Computed values

Within r2SCAN+rVV10 shifted to the HSE06 gap, Ba3V2Se3S4 (space group P6_3) is found to have a calculated absorption onset relative to the band gap of 0.08 eV, a direct absorption onset at α = 10 μm⁻¹ of 1.75 eV and an ideal solar cell efficiency for a 0.5 μm thick absorber with direct absorption only of 25.8 %.
Ni15O16 (space group R-3m) was studied in r2SCAN+U shifted to the HSE06 gap, where its calculated absorption onset relative to the band gap equals 0.21 eV, its direct absorption onset at α = 10 μm⁻¹ equals 2.80 eV, its α_dir(589 nm) equals 2.8 per μm and its ideal solar cell efficiency for a 0.5 μm thick absorber with direct absorption only equals 21.8 %.
Pr3ReO7 (space group Cmcm) was studied in r2SCAN shifted to the HSE06 gap (remark: 4f levels left out), where its calculated absorption onset relative to the band gap equals 0.13 eV, its direct absorption onset at α = 10 μm⁻¹ equals 2.82 eV, its α_dir(589 nm) equals 0.39 per μm and its ideal solar cell efficiency for a 0.5 μm thick absorber with direct absorption only equals 17.7 %.
Within r2SCAN+rVV10 shifted to the HSE06 gap, Rb2BaCdAs2 (space group Pmc2_1) is found to have a calculated absorption onset relative to the band gap of 0.12 eV, a direct absorption onset at α = 10 μm⁻¹ of 2.06 eV, an α_dir(589 nm) of 12 per μm and an ideal solar cell efficiency for a 0.5 μm thick absorber with direct absorption only of 22.8 %.
Within r2SCAN shifted to the HSE06 gap, AgPbSF (space group P4/nmm) is found to have a calculated absorption onset relative to the band gap of 0.44 eV, a direct absorption onset at α = 10 μm⁻¹ of 2.63 eV, an α_dir(589 nm) of 0.00 per μm and an ideal solar cell efficiency for a 0.5 μm thick absorber with direct absorption only of 8.1 %.
Within r2SCAN shifted to the HSE06 gap, Sc2SeS2 (space group Immm) is found to have a calculated absorption onset relative to the band gap of 0.48 eV, a direct absorption onset at α = 10 μm⁻¹ of 2.97 eV, an α_dir(589 nm) of 0.00 per μm and an ideal solar cell efficiency for a 0.5 μm thick absorber with direct absorption only of 8.2 %.
Within r2SCAN+rVV10 shifted to the HSE06 gap, Cs2TcI2Br4 (space group I4/mmm) is found to have a calculated absorption onset relative to the band gap of 0.20 eV, a direct absorption onset at α = 10 μm⁻¹ of 2.65 eV, an α_dir(589 nm) of 0.00 per μm and an ideal solar cell efficiency for a 0.5 μm thick absorber with direct absorption only of 11.6 %.
Within r2SCAN+rVV10 shifted to the HSE06 gap, Cs3KAu2Bi2 (space group Pm) is found to have a calculated absorption onset relative to the band gap of 0.29 eV, a direct absorption onset at α = 10 μm⁻¹ of 2.02 eV, an α_dir(589 nm) of 16 per μm and an ideal solar cell efficiency for a 0.5 μm thick absorber with direct absorption only of 24.6 %.
Within r2SCAN+U shifted to the HSE06 gap, CaTi4O8 (space group P-1) is found to have a calculated absorption onset relative to the band gap of 0.15 eV, a direct absorption onset at α = 10 μm⁻¹ of 2.34 eV, an α_dir(589 nm) of 8.0 per μm and an ideal solar cell efficiency for a 0.5 μm thick absorber with direct absorption only of 23.6 %.
Within r2SCAN+rVV10 shifted to the HSE06 gap, PaOCl (space group R-3m) is found to have a calculated absorption onset relative to the band gap of 0.06 eV, a direct absorption onset at α = 10 μm⁻¹ of 1.30 eV, an α_dir(589 nm) of 42 per μm and an ideal solar cell efficiency for a 0.5 μm thick absorber with direct absorption only of 31.2 %.
NaBiCdO4 (space group Imma) was studied in r2SCAN shifted to the HSE06 gap, where its calculated absorption onset relative to the band gap equals 0.91 eV, its direct absorption onset at α = 10 μm⁻¹ equals 3.29 eV, its α_dir(589 nm) equals 0.11 per μm and its ideal solar cell efficiency for a 0.5 μm thick absorber with direct absorption only equals 9.1 %.
uzonite (tetraarsenic pentasulfide) was studied in r2SCAN+rVV10 shifted to the HSE06 gap, where its calculated absorption onset relative to the band gap equals 0.28 eV, its direct absorption onset at α = 10 μm⁻¹ equals 3.23 eV, its α_dir(589 nm) equals 0.00 per μm and its ideal solar cell efficiency for a 0.5 μm thick absorber with direct absorption only equals 6.1 %.
C7H6N2S3 (space group P2_1/c) was studied in r2SCAN+rVV10 shifted to the HSE06 gap, where its calculated absorption onset relative to the band gap equals 0.17 eV, its direct absorption onset at α = 10 μm⁻¹ equals 2.48 eV, its α_dir(589 nm) equals 0.00 per μm and its ideal solar cell efficiency for a 0.5 μm thick absorber with direct absorption only equals 12.6 %.
Within r2SCAN+rVV10 shifted to the HSE06 gap, Y2SnSe4 (space group Cmcm) is found to have a calculated absorption onset relative to the band gap of 0.57 eV, a direct absorption onset at α = 10 μm⁻¹ of 2.85 eV, an α_dir(589 nm) of 1.0 per μm and an ideal solar cell efficiency for a 0.5 μm thick absorber with direct absorption only of 13.2 %.
Within r2SCAN+rVV10 shifted to the HSE06 gap, Hg2P2Se6 (space group C2/c) is found to have a calculated absorption onset relative to the band gap of 0.15 eV, a direct absorption onset at α = 10 μm⁻¹ of 2.68 eV, an α_dir(589 nm) of 1.2 per μm and an ideal solar cell efficiency for a 0.5 μm thick absorber with direct absorption only of 20.7 %.
Within r2SCAN+rVV10 shifted to the HSE06 gap, Cs2La2US6 (space group C2/m) is found to have a calculated absorption onset relative to the band gap of 0.78 eV, a direct absorption onset at α = 10 μm⁻¹ of 4.53 eV, an α_dir(589 nm) of 0.00 per μm and an ideal solar cell efficiency for a 0.5 μm thick absorber with direct absorption only of 1.9 %.
HfHTeBr (space group R3m) was studied in r2SCAN+rVV10 shifted to the HSE06 gap, where its calculated absorption onset relative to the band gap equals 0.40 eV, its direct absorption onset at α = 10 μm⁻¹ equals 2.66 eV, its α_dir(589 nm) equals 0.00 per μm and its ideal solar cell efficiency for a 0.5 μm thick absorber with direct absorption only equals 9.5 %.
Na3LaU2N6 (space group C2/m) was studied in r2SCAN shifted to the HSE06 gap, where its calculated absorption onset relative to the band gap equals 0.47 eV, its direct absorption onset at α = 10 μm⁻¹ equals 3.11 eV, its α_dir(589 nm) equals 0.00 per μm and its ideal solar cell efficiency for a 0.5 μm thick absorber with direct absorption only equals 7.2 %.
Within r2SCAN+rVV10 shifted to the HSE06 gap, C4H6Ag2Mo4N6O13 (space group P-1) is found to have a calculated absorption onset relative to the band gap of 0.47 eV, a direct absorption onset at α = 10 μm⁻¹ of 4.27 eV, an α_dir(589 nm) of 0.00 per μm and an ideal solar cell efficiency for a 0.5 μm thick absorber with direct absorption only of 4.3 %.
LiIn2GaI4 (space group P2/m) was studied in r2SCAN+rVV10 shifted to the HSE06 gap, where its calculated absorption onset relative to the band gap equals 0.32 eV, its direct absorption onset at α = 10 μm⁻¹ equals 2.67 eV, its α_dir(589 nm) equals 2.9 per μm and its ideal solar cell efficiency for a 0.5 μm thick absorber with direct absorption only equals 22.9 %.
Within r2SCAN+U+rVV10 shifted to the HSE06 gap, Tl3MnIn3Cl8 (space group R-3m) is found to have a calculated absorption onset relative to the band gap of 0.17 eV, a direct absorption onset at α = 10 μm⁻¹ of 3.41 eV, an α_dir(589 nm) of 0.00 per μm and an ideal solar cell efficiency for a 0.5 μm thick absorber with direct absorption only of 8.1 %.
Within r2SCAN+U shifted to the HSE06 gap, W2(PO4)3 (space group R-3) is found to have a calculated absorption onset relative to the band gap of 0.00 eV, a direct absorption onset at α = 10 μm⁻¹ of 1.49 eV, an α_dir(589 nm) of 3.5 per μm and an ideal solar cell efficiency for a 0.5 μm thick absorber with direct absorption only of 22.2 %.
Cs2AgHgCl6 (space group I4/mmm) was studied in r2SCAN+rVV10 shifted to the HSE06 gap, where its calculated absorption onset relative to the band gap equals 0.13 eV, its direct absorption onset at α = 10 μm⁻¹ equals 1.02 eV, its α_dir(589 nm) equals 24 per μm and its ideal solar cell efficiency for a 0.5 μm thick absorber with direct absorption only equals 26.0 %.
Cu2CdSnTe4 (space group I-42m) was studied in r2SCAN+rVV10 shifted to the HSE06 gap, where its calculated absorption onset relative to the band gap equals 0.03 eV, its direct absorption onset at α = 10 μm⁻¹ equals 1.50 eV, its α_dir(589 nm) equals 29 per μm and its ideal solar cell efficiency for a 0.5 μm thick absorber with direct absorption only equals 22.9 %.
Within r2SCAN+rVV10 shifted to the HSE06 gap, K5NaO2Cl2 (space group Amm2) is found to have a calculated absorption onset relative to the band gap of 0.08 eV, a direct absorption onset at α = 10 μm⁻¹ of 5.29 eV, an α_dir(589 nm) of 0.00 per μm and an ideal solar cell efficiency for a 0.5 μm thick absorber with direct absorption only of 7.9 %.
Within r2SCAN shifted to the HSE06 gap, MgTa2Rh3Sb3 (space group Cc) is found to have a calculated absorption onset relative to the band gap of 0.45 eV, a direct absorption onset at α = 10 μm⁻¹ of 2.26 eV, an α_dir(589 nm) of 3.1 per μm and an ideal solar cell efficiency for a 0.5 μm thick absorber with direct absorption only of 18.4 %.
Within r2SCAN shifted to the HSE06 gap+SOC, Sr5GeBi2 (space group Pnma) is found to have a calculated absorption onset relative to the band gap of 0.15 eV, a direct absorption onset at α = 10 μm⁻¹ of 1.34 eV, an α_dir(589 nm) of 39 per μm and an ideal solar cell efficiency for a 0.5 μm thick absorber with direct absorption only of 9.3 %.
Within r2SCAN+rVV10 shifted to the HSE06 gap, K4Na2BiP (space group P-6m2) is found to have a calculated absorption onset relative to the band gap of 0.37 eV, a direct absorption onset at α = 10 μm⁻¹ of 1.96 eV, an α_dir(589 nm) of 17 per μm and an ideal solar cell efficiency for a 0.5 μm thick absorber with direct absorption only of 12.6 %.
Tl3Ce2PuS6 (space group C2/m) was studied in r2SCAN+rVV10 shifted to the HSE06 gap, where its calculated absorption onset relative to the band gap equals 0.20 eV, its direct absorption onset at α = 10 μm⁻¹ equals 4.26 eV, its α_dir(589 nm) equals 0.00 per μm and its ideal solar cell efficiency for a 0.5 μm thick absorber with direct absorption only equals 5.4 %.
Within r2SCAN+rVV10 shifted to the HSE06 gap, NbSe2Cl2 (space group P-1) is found to have a calculated absorption onset relative to the band gap of 0.09 eV, a direct absorption onset at α = 10 μm⁻¹ of 3.32 eV, an α_dir(589 nm) of 2.0 per μm and an ideal solar cell efficiency for a 0.5 μm thick absorber with direct absorption only of 19.8 %.
SrSmCuS3 (space group Pnma) was studied in r2SCAN shifted to the HSE06 gap (remark: 4f levels left out), where its calculated absorption onset relative to the band gap equals 0.57 eV, its direct absorption onset at α = 10 μm⁻¹ equals 3.83 eV, its α_dir(589 nm) equals 0.00 per μm and its ideal solar cell efficiency for a 0.5 μm thick absorber with direct absorption only equals 7.4 %.
NaBaP (space group P-62m) was studied in r2SCAN+rVV10 shifted to the HSE06 gap, where its calculated absorption onset relative to the band gap equals 0.12 eV, its direct absorption onset at α = 10 μm⁻¹ equals 2.44 eV, its α_dir(589 nm) equals 4.5 per μm and its ideal solar cell efficiency for a 0.5 μm thick absorber with direct absorption only equals 26.6 %.